Computed values

According to r²SCAN+rVV10, amorphous Ge$_{41}$As$_{21}$Te$_{22}$Se$_{16}$ (remark: a learned potential made the glass) has a mass density of 5.13 g/cm³.

At the PBEsol level, ordered Mg$_{0.5}$Cd$_{0.5}$Co [No. 123] (remark: not the ground state) shows a ρ of 7.515 g/cm³, a ⟨d$_{NN}$⟩ of 2.699 Å, a cell parameter a of 3.816 Å, a c of 3.862 Å and an average distance from the Cd site to its 14 nearest neighbors of 2.868 Å.

According to r²SCAN, W$_{2}$Al$_{4}$Si [No. 10] has a ρ of 8.22 g/cm³, a formation energy with respect to competing phases of 28 meV atom⁻¹, a cohesive energy of 5.19 eV per atom and a density of states at the Fermi level of 0.03 per eV per atom.

According to r²SCAN, TiPd$_{3}$In [No. 123] has a ρ of 9.90 g/cm³, a formation energy with respect to competing phases of 44 meV atom⁻¹, a cohesive energy of 4.46 eV per atom and a density of states at the Fermi level of 0.46 per eV per atom.

At the r²SCAN+rVV10 level, HgCd3Se4 [P-4m2] shows a ρ of 6.21 g/cm³, a formation energy with respect to competing phases of 9 meV atom⁻¹ and a cohesive energy of 2.54 eV per atom.

According to r²SCAN, YNiSn$_{3}$ [No. 57] has a ρ of 7.41 g/cm³, a formation energy with respect to competing phases of 47 meV atom⁻¹, a cohesive energy of 4.11 eV per atom and a density of states at the Fermi level of 0.46 per eV per atom.

At the r²SCAN level, Ta$_{3}$C$_{2}$ [No. 166] shows a ρ of 14.81 g/cm³, a formation energy with respect to competing phases of 3 meV atom⁻¹, a cohesive energy of 8.53 eV per atom and a density of states at the Fermi level of 0.24 per eV per atom.

At the r²SCAN level, RuNb$_{3}$(PO$_{4}$)$_{6}$ [No. 146] shows a ρ of 3.31 g/cm³.

At the r²SCAN+rVV10 level, amorphous Ge$_{30}$As$_{21}$Te$_{27}$S$_{22}$ (remark: a learned potential made the glass) shows a mass density of 4.544 g/cm³, a modulus of elasticity of 23.180 GPa, an average CN of 2.813, a mean bond length ⟨d⟩ of 2.480 Å and a formation energy per atom of -0.032 eV per atom.

According to r²SCAN, NiSn(BO$_{3}$)$_{2}$ [No. 148] has a ρ of 5.19 g/cm³, a formation energy with respect to competing phases of -26 meV atom⁻¹ and a cohesive energy of 5.84 eV per atom.

At the vdW-DF3-opt2 level, Y3C2 [P-3m1] shows a ρ of 4.72 g/cm³, a formation energy with respect to competing phases of 11 meV atom⁻¹ and a density of states at the Fermi level of 0.45 per eV per atom.

At the r²SCAN level, V$_{4}$MoMn [No. 123] shows a ρ of 7.32 g/cm³, a formation energy with respect to competing phases of 28 meV atom⁻¹, a cohesive energy of 4.69 eV per atom and a density of states at the Fermi level of 0.91 per eV per atom.

At the r²SCAN level, FeCoNi6 [Cmcm] shows a ρ of 9.031 g/cm³, a ⟨d$_{NN}$⟩ of 2.452 Å, a cell parameter a of 4.951 Å, a cell parameter along the b axis of 14.02 Å, a c of 4.948 Å and an average bond length from Co to its 12 closest atoms of 2.472 Å.

At the r²SCAN level, Na2SrSn4 [C2/c] shows a ρ of 4.75 g/cm³, a formation energy with respect to competing phases of 15 meV atom⁻¹, a cohesive energy of 2.81 eV per atom and a density of states at the Fermi level of 0.07 per eV per atom.

According to r²SCAN, L10 CrPt [No. 123] has a ρ of 14.36 g/cm³, a cohesive energy of 5.06 eV per atom and a density of states at the Fermi level of 0.55 per eV per atom.

At the r²SCAN level, SrLaAg2As2 [P-3m1] shows a ρ of 6.687 g/cm³, a ⟨d$_{NN}$⟩ of 2.829 Å, a cell parameter a of 4.488 Å, a c of 8.429 Å and an average distance from the Ag site to its 3 nearest neighbors of 2.595 Å.